Calculated properties

tetragonal ScMg2Rh (I4/mmm)
functional: r²SCAN
interband ε2 (3 eV): 11
interband ε2 (5 eV): 7.5

tetragonal MnAuAl (P4/mmm)
functional: r²SCAN
interband ε2 (0.5 eV): 66
interband ε2 (0.75 eV): 49
interband ε2 (1 eV): 33
interband ε2 (1.25 eV): 22
interband ε2 (1.5 eV): 19
interband ε2 (2 eV): 17

hexagonal SrCa2Cu6 (P6/mmm)
functional: r²SCAN
interband ε2 (3 eV): 8.3
interband ε2 (5 eV): 3.3

tetragonal Cu3InS4 (I-42m)
functional: r²SCAN
interband ε2 (3 eV): 1.6
interband ε2 (5 eV): 4.9

MoGa4 (Im-3m)
functional: r²SCAN
interband ε2 (3 eV): 13
interband ε2 (5 eV): 14

h-zirconium ruthenium phosphide (P-62m)
functional: r²SCAN
interband ε2 (0.5 eV): 37
interband ε2 (0.75 eV): 36
interband ε2 (1 eV): 26
interband ε2 (1.25 eV): 25
interband ε2 (1.5 eV): 22
interband ε2 (2 eV): 21

Ti4FeCo (P4/mmm)
functional: r²SCAN
interband ε2 (3 eV): 20
interband ε2 (5 eV): 9.7

tetragonal La2RhPt3Ga4 (P-4m2)
functional: r²SCAN
interband ε2 (3 eV): 9.6
interband ε2 (5 eV): 7.8